Computed values

InSiS3 (P-31m, trigonal) by rVV10 => unit cell volume (10 atoms) 224.4 Å³, volume per atom 22.44 Å³